Simulation summary

K2Pd3As (P63/mmc), (0001) surface; r2SCAN meta-GGA; work function Φ: 2.22 eV
L12 LuGa₃, (211) slab; DFT (PBE); work function Φ: 3.86 eV
CsIrGe (Cmcm), (010) surface; r2SCAN meta-GGA; work function Φ: 1.71 eV
tetragonal BiTh₂N₂ (I4/mmm), (001) slab; r2SCAN+rVV10; work function Φ: 5.13 eV
hexagonal NbW₂CN₂ (P-6m2), (11-20) slab, 8.7 Å thick film; DFT (PBE); work function Φ: 4.56 eV
L10 MgIn, (101) slab, 13.1 Å thick film; DFT (PBE); work function Φ: 3.74 eV
alpha-WB (I41/amd), (110) surface; r2SCAN meta-GGA; work function Φ: 4.72 eV
CuAl₂S₄, 2D sheet; DFT (PBEsol) (remark: doubtful); work function Φ: 6.73 eV
orthorhombic ZrRhGe (Pnma), (100) slab; r2SCAN+rVV10; work function Φ: 2.89 eV
hcp rhodium metal, (10-12) slab; DFT (PBE); work function Φ: 4.81 eV; vs experiment: Rh (phase not stated): work function = 4.8 eV (polycrystal, from Richardson plot, thermionic emission)
tetragonal SrAgNiAs₂ (I-4m2), (100) slab, 6.4 Å thick film; DFT (PBEsol); work function Φ: 3.87 eV
tetragonal LaIr₂Sn₂ (P4/nmm), (100) slab; DFT (PBE); work function Φ: 3.97 eV
monoclinic Co₂AgCu₄ (C2/m), (100) slab, 10.5 Å thick film; vdW-DF-C09; work function Φ: 4.60 eV
NaCl-type yttrium bismuthide, (001) slab, 15.6 Å thick film; WC; work function Φ: 4.06 eV
BaRhIn2 (Cmcm), (041) surface; r2SCAN+rVV10; work function Φ: 3.18 eV
trigonal V₅Pt (P-3m1), (01-12) slab; DFT (PBE); work function Φ: 4.68 eV
tetragonal SnBi (I-4m2), (100) slab, 18.6 Å thick film; DFT (PBEsol) (remark: doubtful); work function Φ: 3.92 eV
tetragonal Mg₂CuSb₂ (I-42d), (100) slab; r2SCAN meta-GGA; work function Φ: 4.54 eV
orthorhombic TiNbO₄ (Cmmm), (010) slab, 13.4 Å thick film; DFT-LDA; work function Φ: 4.53 eV
tetragonal SrSnP (P4/nmm), (001) slab; r2SCAN meta-GGA; work function Φ: 3.05 eV
cobalt aluminide, (110)-oriented film, thickness t ≈ 10 Å; DFT (PBE); work function Φ: 4.95 eV
cubic LaIr (Pm-3m), (110) slab; DFT (PBE); work function Φ: 3.09 eV
hexagonal AcInSi (P-6m2), (11-20) slab; r2SCAN meta-GGA; work function Φ: 3.56 eV
orthorhombic CaGa (Cmcm), (100) slab, 5.9 Å thick film; DFT (PBE); work function Φ: 3.00 eV